[r2SCAN+rVV10] Sr2UNpS6 [P21/c, no. 14]: average QTAIM atomic volume of Sr = 19.3 Å³, average QTAIM atomic volume of U = 19.3 Å³, average QTAIM atomic volume of Np = 19.0 Å³, average QTAIM atomic volume of S = 30.8 Å³
[r2SCAN+rVV10] K2SBr6 [Fm-3m, no. 225]: average QTAIM atomic volume of K = 22.2 Å³, average QTAIM atomic volume of S = 13.7 Å³, average QTAIM atomic volume of Br = 34.4 Å³
[r2SCAN+rVV10] Sr3Ir2Sb3 [Cmcm, no. 63]: average QTAIM atomic volume of Sr = 19.6 Å³, average QTAIM atomic volume of Ir = 28.9 Å³, average QTAIM atomic volume of Sb = 31.2 Å³
[r2SCAN+U] Ca2FeAl2Si4BO16 [P-1, no. 2]: average QTAIM atomic volume of Ca = 12.3 Å³, average QTAIM atomic volume of Fe = 8.2 Å³, average QTAIM atomic volume of Al = 3.2 Å³, average QTAIM atomic volume of Si = 2.8 Å³, average QTAIM atomic volume of B = 1.2 Å³, average QTAIM atomic volume of O = 14.3 Å³
[r2SCAN+rVV10] SrCuBiSb [P4/nmm]: average QTAIM atomic volume of Sr = 19.8 Å³, average QTAIM atomic volume of Cu = 15.9 Å³, average QTAIM atomic volume of Bi = 38.1 Å³, average QTAIM atomic volume of Sb = 34.0 Å³
[r²SCAN] Hf2PdSi2 [P4/mbm]: average QTAIM atomic volume of Hf = 14.0 Å³, average QTAIM atomic volume of Pd = 20.1 Å³, average QTAIM atomic volume of Si = 17.0 Å³
[r2SCAN+rVV10] CsLiGeP2 [C2/m, no. 12]: average QTAIM atomic volume of Cs = 38.3 Å³, average QTAIM atomic volume of Li = 3.4 Å³, average QTAIM atomic volume of Ge = 17.5 Å³, average QTAIM atomic volume of P = 33.4 Å³
[r²SCAN] Y2Ni17 [R-3m, no. 166]: average QTAIM atomic volume of Y = 13.9 Å³, average QTAIM atomic volume of Ni = 12.1 Å³
[r²SCAN] Sc3Ni2Au [P4/mmm]: average QTAIM atomic volume of Sc = 10.9 Å³, average QTAIM atomic volume of Ni = 21.1 Å³, average QTAIM atomic volume of Au = 26.2 Å³
[r2SCAN+U] K2PuBr6 [C2/m, no. 12]: average QTAIM atomic volume of K = 24.2 Å³, average QTAIM atomic volume of Pu = 19.0 Å³, average QTAIM atomic volume of Br = 42.3 Å³
[r²SCAN] RhPb2 [I4/mcm, no. 140]: average QTAIM atomic volume of Rh = 18.8 Å³, average QTAIM atomic volume of Pb = 23.8 Å³
[r²SCAN] Cd2MnS3 [Cm]: average QTAIM atomic volume of Cd = 20.3 Å³, average QTAIM atomic volume of Mn = 14.5 Å³, average QTAIM atomic volume of S = 29.8 Å³
[r2SCAN+rVV10] Li2ScPaTe4 [P2/m]: average QTAIM atomic volume of Li = 4.2 Å³, average QTAIM atomic volume of Sc = 12.4 Å³, average QTAIM atomic volume of Pa = 23.6 Å³, average QTAIM atomic volume of Te = 43.4 Å³
[r²SCAN] Na2NbF7 [C2/c, no. 15]: average QTAIM atomic volume of Na = 8.7 Å³, average QTAIM atomic volume of Nb = 8.3 Å³, average QTAIM atomic volume of F = 14.5 Å³
[r²SCAN] Sr3Ni4Cu4 [I-43m, no. 217]: average QTAIM atomic volume of Sr = 19.0 Å³, average QTAIM atomic volume of Ni = 15.6 Å³, average QTAIM atomic volume of Cu = 20.5 Å³
[r²SCAN] V3Rh7 [C2/m, no. 12]: average QTAIM atomic volume of V = 9.3 Å³, average QTAIM atomic volume of Rh = 15.3 Å³